{"formula": "W2Co3Ni3", "sg": "R32", "xc": "MACE-MPA-0 (machine-learned potential)", "volume of the conventional unit cell (hexagonal axes, 24 atoms) [Å³]": 289.4}
{"formula": "Sc5Ga2As", "sg": "Amm2", "xc": "DFT-r2SCAN", "unit cell volume (Z = 4) [Å³]": 653.8}
{"formula": "manganese(IV) oxide", "sg": "Pnnm", "xc": "DFT-PBEsol", "unit cell volume [Å³]": 54.18, "number of formula units Z": 2, "volume per atom [Å³]": 9.030}
{"formula": "ordered Zn0.6Hg0.4Se0.4Te0.6", "sg": "Cm", "xc": "DFT-r2SCAN", "conventional cell volume [Å³]": 576.1, "number of atoms in the cell": 20}
{"formula": "Pb2MgSe3", "sg": "P-3m1", "xc": "PET-MAD-S 1.6 (machine-learned potential)", "volume of the conventional unit cell [Å³]": 158.6, "number of atoms in the cell": 6, "volume per atom [Å³]": 26.43}
{"formula": "CdTiH3F3", "sg": "Pmmm", "xc": "SevenNet-l3i5 (machine-learned potential)", "remark": "doubtful: it relaxed to a cell whose proportions differ from the given one's by over 8%", "unit-cell volume (Z = 1) [Å³]": 147.1, "volume per atom [Å³]": 18.39}
{"formula": "beryllium monosulfide", "sg": "P4_2/mnm", "xc": "r²SCAN+rVV10", "unit cell volume (Z = 4) [Å³]": 119.9, "volume per atom [Å³]": 14.99}
{"formula": "CdGa2Te4", "sg": "R-3m", "xc": "r²SCAN+D3(BJ)", "unit cell volume (hexagonal axes, Z = 3) [Å³]": 660.7}
{"formula": "TiHf2NbC4", "sg": "Pmm2", "xc": "optPBE-vdW", "volume of the conventional unit cell [Å³]": 94.04, "number of formula units Z": 1, "volume per atom [Å³]": 11.76}
{"formula": "AuAlSe2", "sg": "R-3m", "xc": "DFT-r2SCAN", "unit cell volume (hexagonal axes, 12 atoms) [Å³]": 274.4}
{"formula": "Hf3Zr2TiN6", "sg": "P2/m", "xc": "DFT-PBEsol", "unit cell volume (Z = 1) [Å³]": 134.5, "volume per atom [Å³]": 11.21}
{"formula": "Hf2TaVCr8", "sg": "P-4m2", "xc": "DFT-HSE06", "unit cell volume (Z = 1) [Å³]": 163.2, "volume per atom [Å³]": 13.60}
{"formula": "GdSeS", "sg": "Cmce", "xc": "r²SCAN+D3", "unit cell volume (Z = 8) [Å³]": 583.2}
{"formula": "Nb4Si3", "sg": "I4/mmm", "xc": "DFT-r2SCAN", "unit-cell volume [Å³]": 224.3, "number of formula units Z": 2}
{"formula": "InAlBi2", "sg": "R-3m", "xc": "DFT-PBE", "cell volume V (hexagonal axes, 12 atoms) [Å³]": 350.7}
{"formula": "Li2NpBr6", "sg": "P-31c", "xc": "r²SCAN+rVV10", "conventional cell volume (Z = 2) [Å³]": 506.5}
{"formula": "K3Pr2HoS6", "sg": "C2/m", "xc": "r²SCAN+rVV10", "cell volume (24 atoms) [Å³]": 648.0, "volume per atom [Å³]": 27.00}
{"formula": "In3YSb2Te6", "sg": "Cm", "xc": "DFT-PBEsol", "volume of the conventional unit cell [Å³]": 771.9, "number of atoms in the cell": 24}
{"formula": "ordered InP0.5As0.5", "sg": "Pmn2_1", "xc": "DFT-r2SCAN", "cell volume [Å³]": 216.6, "number of atoms in the cell": 8}
{"formula": "MgCo3Al2", "sg": "P4/mmm", "xc": "DFT-r2SCAN", "unit cell volume [Å³]": 72.12, "number of atoms in the cell": 6, "volume per atom [Å³]": 12.02}
{"formula": "AlGaGe2S6", "sg": "P312", "xc": "PET-MAD-S 1.6+D3(BJ) (machine-learned potential)", "cell volume [Å³]": 200.9, "number of formula units Z": 1}
{"formula": "MgCu2SiS2TeSe", "sg": "P1", "xc": "DFT-r2SCAN", "unit cell volume (8 atoms) [Å³]": 171.7}
{"formula": "Li2Ba3Ag2Au2", "sg": "I4/mmm", "xc": "DFT-PBE", "unit cell volume (Z = 2) [Å³]": 513.7}
{"formula": "Y2Zn3", "sg": "Fdd2", "xc": "DFT-r2SCAN", "conventional cell volume [Å³]": 844.0, "number of atoms in the cell": 40, "volume per atom [Å³]": 21.10}
{"formula": "In6P2As3Sb", "sg": "P3m1", "xc": "DFT-PBEsol", "volume of the conventional unit cell [Å³]": 338.9, "number of formula units Z": 1, "volume per atom [Å³]": 28.24}
{"formula": "FrCdICl2", "sg": "P4/mmm", "xc": "LAK", "cell volume (5 atoms) [Å³]": 175.6, "volume per atom [Å³]": 35.13}
{"formula": "ScTaN2", "sg": "R-3m", "xc": "DFT-r2SCAN", "volume of the conventional unit cell (hexagonal axes, Z = 3) [Å³]": 129.8, "volume per atom [Å³]": 10.82}
{"formula": "Ni3Sn", "sg": "I4/mmm", "xc": "PET-OMat-S (machine-learned potential)", "volume of the unit cell (8 atoms) [Å³]": 103.4}
{"formula": "TiTaCN", "sg": "P4/mmm", "xc": "LAK", "volume of the conventional unit cell [Å³]": 42.50, "number of formula units Z": 1}
{"formula": "LiPtF6", "sg": "R-3", "xc": "DFT-PBEsol", "unit-cell volume (hexagonal axes, 24 atoms) [Å³]": 293.6, "volume per atom [Å³]": 12.24}
{"formula": "Hf3SnO8", "sg": "P-43m", "xc": "DFT (LDA)", "cell volume V [Å³]": 127.8, "number of atoms in the cell": 12}
{"formula": "wurtzite GaP", "sg": "P63mc", "xc": "DFT-PBE", "volume of the conventional unit cell (Z = 2) [Å³]": 83.45}